CaFe$_{2}$SiP (I4mm) was studied in r2SCAN, where its volume of the unit cell equals 145.6 Å³, its number of formula units Z equals 2 and its volume per atom equals 14.56 Å³.
RbLi₂Sb (No. 225) was studied in SevenNet-l3i5 (machine-learned potential), where its unit-cell volume (Z = 4) equals 418.4 Å³.
Within r2SCAN, Na5Ir3O12 (P-6) is found to have a unit cell volume of 265.6 Å³, a number of atoms in the cell of 20 and a volume per atom of 13.28 Å³.
Within WC, alpha-cristobalite silicon dioxide is found to have a cell volume V of 178.9 Å³, a number of atoms in the cell of 12 and a volume per atom of 14.90 Å³.
MnZnTe2 (P-3m1) was studied in PBEsol, where its conventional cell volume equals 90.29 Å³, its number of atoms in the cell equals 4 and its volume per atom equals 22.57 Å³.
Within SevenNet-0 (machine-learned potential), pyrochlore bismuth pyrostannate is found to have a volume of the conventional unit cell (Z = 8) of 1238 Å³ and a volume per atom of 14.07 Å³.
magnesium hexafluorostannate (MgSnF$_{6}$) (P4/mmm) was studied in GAM, where its cell volume (8 atoms) equals 134.4 Å³ and its volume per atom equals 16.80 Å³.
spinel CuRh$_{4}$FeS$_{8}$ was studied in MACE-MPA-0 (machine-learned potential), where its unit cell volume (56 atoms) equals 924.6 Å³.
WS3 (Pm-3m) was studied in optB88-vdW, where its volume of the unit cell (Z = 1) equals 103.2 Å³ and its volume per atom equals 25.79 Å³.
Hf$_{3}$SnO$_{8}$ (C2/m) was studied in PET-OMat-S (machine-learned potential), where its unit-cell volume equals 304.7 Å³ and its number of formula units Z equals 2.
B2 FeCo (Pm-3m) was studied in PBE+rVV10L, where its conventional cell volume (2 atoms) equals 22.71 Å³.
CsRbSn$_{2}$O$_{3}$ (R$\bar{3}$m) was studied in MACE-MPA-0+D3(BJ) (machine-learned potential), where its unit cell volume (hexagonal axes, Z = 3) equals 551.6 Å³.
Within HSE06, LiSrBi (P$\bar{6}$m2) is found to have a unit cell volume of 90.84 Å³ and a number of atoms in the cell of 3.
W$_{2}$Co$_{4}$NiPt (Cmmm) was studied in r2SCAN, where its conventional cell volume equals 193.1 Å³ and its number of formula units Z equals 2.
Within HSE06, VW$_{3}$Pd$_{2}$ (P4mm) is found to have a cell volume V of 89.73 Å³ and a number of atoms in the cell of 6.
Within revTPSS, HgPbSTe (R3m) is found to have a cell volume (hexagonal axes, 12 atoms) of 420.2 Å³.